First-principles data

Compound & Space group & Theory & Result \\
\hline
Ag3BS3 & C2/c & r²SCAN shifted to the HSE06 gap & long-wavelength refractive index 2.54; optical permittivity ε_opt 6.44; index of refraction n for 589 nm light 2.74; birefringence Δn at long wavelengths 0.206; 589 nm birefringence 0.290; photon energy at which the direct absorption coefficient reaches 1 μm⁻¹ 2.62 eV \\
HgSrBaSb₂ & #36 & r²SCAN+rVV10 shifted to the HSE06 gap & long-wavelength refractive index 3.53; optical permittivity ε_opt 12.4; index of refraction n for 589 nm light 4.39; birefringence Δn at long wavelengths 0.201; 589 nm birefringence 0.380; photon energy at which the direct absorption coefficient reaches 1 μm⁻¹ 0.76 eV \\
Ba₃GeSe₅ & #62 & r²SCAN+rVV10 shifted to the HSE06 gap & long-wavelength refractive index 2.41; optical permittivity ε_opt 5.80; index of refraction n for 589 nm light 2.59; birefringence Δn at long wavelengths 0.073; 589 nm birefringence 0.137; photon energy at which the direct absorption coefficient reaches 1 μm⁻¹ 2.56 eV \\
C₁₀H₆BrN₃S & #2 & r²SCAN+rVV10 shifted to the HSE06 gap & long-wavelength refractive index 1.94; optical permittivity ε_opt 3.76; index of refraction n for 589 nm light 2.04; birefringence Δn at long wavelengths 0.656; 589 nm birefringence 0.806; reciprocal dispersive power 11 \\
ZrMgK₂Se₄ & #10 & r²SCAN+rVV10 shifted to the HSE06 gap & long-wavelength refractive index 2.50; optical permittivity ε_opt 6.27; index of refraction n for 589 nm light 2.67; birefringence Δn at long wavelengths 0.264; 589 nm birefringence 0.407; photon energy at which the direct absorption coefficient reaches 1 μm⁻¹ 1.63 eV \\
C₂₀H₂₄N₂O₁₄Rb₂ & #2 & r²SCAN+rVV10 shifted to the HSE06 gap & long-wavelength refractive index 1.77; optical permittivity ε_opt 3.12; index of refraction n for 589 nm light 1.88; birefringence Δn at long wavelengths 0.351; 589 nm birefringence 0.526; photon energy at which the direct absorption coefficient reaches 1 μm⁻¹ 2.83 eV \\
Mg₃LaP₃ & #194 & r²SCAN shifted to the HSE06 gap & long-wavelength refractive index 2.84; optical permittivity ε_opt 8.07; index of refraction n for 589 nm light 3.50; birefringence Δn at long wavelengths 0.024; 589 nm birefringence 0.142; photon energy at which the direct absorption coefficient reaches 1 μm⁻¹ 2.07 eV \\
CsGaBP₂O₉H & #14 & r²SCAN shifted to the HSE06 gap & long-wavelength refractive index 1.59; optical permittivity ε_opt 2.54; index of refraction n for 589 nm light 1.60; birefringence Δn at long wavelengths 0.011; 589 nm birefringence 0.011; reciprocal dispersive power 84 \\